Computed values

RbZnPuTe3 (space group Cmcm) / r²SCAN+rVV10 / Pu 5f-band center vs. VBM (occupied states) -0.84 eV / 5s orbital population per Te atom (occupied states) 1.7 / Te 5s-band center vs. VBM (occupied states) -10.86 eV / 5p orbital population per Te atom (occupied states) 4.7 / Te 5p-band center vs. VBM (occupied states) -2.27 eV
trigonal PuScTlBr6 (space group P-31c) / r²SCAN+U / magnetic moment 0.67 μ_B/atom
orthorhombic ordered Mg0.5Zn0.5Te (space group Pmn21) / r2SCAN (remark: signs depend on the cell's orientation) / nonlinear optical coefficient d31 -27.6 pm/V / nonlinear optical coefficient d32 24.3 pm/V / nonlinear optical coefficient d33 -1.21 pm/V
YGa4 (space group Imma) / r2SCAN / electronic DOS at the Fermi energy 0.34 per eV per atom
half-Heusler BiPdSc (space group F-43m), conduction-band electrons / r²SCAN+SOC (remark: The undoped crystal's own electrons and holes change the coefficient by 10 μV/K or more up to 10¹⁹ per cm³ at 300 K, up to 10²⁰ at 600 K and up to 10²⁰ at 900 K, and the second set's often at heavier doping and lower temperature too. Those values, of which some even have their sign reversed, hang on the gap, and on giving electrons and holes the same relaxation time. HSE06 gives these bands a gap of 0.24 eV) / max. power factor/τ (T = 300 K) 21 ×10¹⁰ W/(m K² s) / max. power factor/τ (T = 600 K) 54 ×10¹⁰ W/(m K² s) / max. power factor/τ (T = 900 K) 87 ×10¹⁰ W/(m K² s)
trigonal Nb4W2C5Si (space group P3m1) / AM05 / density of states within about 0.4 eV of the Fermi energy 0.547 states/eV per atom
monoclinic SnCr2F7 (space group P2) / HSE06 / calculated VBM–CBM gap 0.00 eV
MgHf4Se8 (space group C2/m) / r2SCAN / product of resistivity and electron mean free path along the least favourable axis 411 ×10⁻¹⁶ Ω m²
triclinic ordered Zn0.5Cd0.5SnP1.5As0.5 (space group P1) / r2SCAN / hole conductivity effective mass (directional harmonic mean) 0.157 m₀
trigonal Pt3ZrS8 (space group P-3m1), fixed TiPt3S8 cell / r²SCAN+rVV10 / calculated VBM–CBM gap 0.26 eV
rhombohedral Re2CoSr4O12 (space group R-3m) / r²SCAN+U shifted to the HSE06 gap / calculated optical absorption onset relative to Eg 0.24 eV / lowest photon energy with direct absorption coefficient α_dir ≥ 10 μm⁻¹ 2.53 eV / α at 589 nm (direct transitions only) 0.00 per μm / η_max of an ideal 0.5 μm thick solar cell (direct transitions only) 15.3 %
monoclinic ZnLi4Br6 (space group Cc) / r²SCAN+rVV10 / ΔE_hull 43 meV/atom / cohesive energy of the solid 3.05 eV per atom / D_calc 3.37 g/cm³
trigonal zirconium selenite (Zr(SeO3)2) (space group P-3m1) / HSE06 / calculated min. direct gap 5.57 eV / calculated band gap including spin-orbit coupling 5.34 eV
tetragonal titanium beryllide (TiBe12) (space group I4/mmm), (101)-oriented surface / r2SCAN / surface energy σ 2.42 J/m^2
LiFeF6 (space group P312) / HSE06 / lowest zone-centre optic mode frequency (negative when imaginary) 118.2 cm^-1
cubic In2Ir (space group Fm-3m) / BEEF-vdW / lowest zone-centre optic mode frequency (negative when imaginary) 129.9 cm^-1
pyrite platinum diphosphide, O substituting for P (OP) / r²SCAN with HSE06 band edges (remark: further charges may be stable) / (+/0) level relative to the valence band maximum 0.86 eV / (+/0) level's depth below the conduction band minimum 0.82 eV / (0/−) level relative to the valence band maximum 1.14 eV / (0/−) level's depth below the conduction band minimum 0.54 eV
rocksalt calcium sulfide (space group Fm-3m), P substituting for S (PS) / r²SCAN with HSE06 band edges / emission linewidth at 300 K for electron capture by the 0 charge state 0.41 eV
rhombohedral SnLa3K3S8 (space group R-3m) / r²SCAN+rVV10 shifted to the HSE06 gap / calculated optical absorption onset relative to Eg 0.15 eV / lowest photon energy with direct absorption coefficient α_dir ≥ 10 μm⁻¹ 3.99 eV / α at 589 nm (direct transitions only) 2.1 per μm / η_max of an ideal 0.5 μm thick solar cell (direct transitions only) 22.5 %
tetragonal SnNb2Ta (space group P-4m2) / Eliashberg theory (on r²SCAN's linear response, with PBEsol's spin-orbit correction) / Sommerfeld constant from r2SCAN with any spin-orbit coupling correction included 29.09 mJ/(mol K²) / anisotropic Migdal–Eliashberg critical temperature Tc (r²SCAN, SOC-corrected where applicable) 17.1 K / electron-phonon coupling parameter λel-ph 1.64 / superconducting Tc within the isotropic approximation to Eliashberg theory 16.8 K / relative spread of the superconducting gap over the Fermi surface (r2SCAN, with any SOC correction) 32 % / intrinsic London penetration depth from r²SCAN, with any correction for spin-orbit coupling 112 nm [measured: SnNb2Ta (Pm-3n): superconducting temperature 16.4 K]
Sn2AsP (space group R3m) / r²SCAN+rVV10 / ΔE_hull 96 meV/atom / cohesive energy of the solid 3.37 eV per atom / D_calc 4.51 g/cm³ / formation energy with SOC 0.021 eV per atom
tetragonal Zn2HfMg (space group P4/mmm) / r2SCAN / electronic DOS at the Fermi energy 0.45 per eV per atom
tetragonal LiAu3Hf2 (space group P4mm) / OFR2 / formation energy per atom -0.43 eV per atom
orthorhombic Pd2B (space group Pnnm) / r2SCAN / work of adhesion to MgO(001) (r2SCAN) 0.65 J/m^2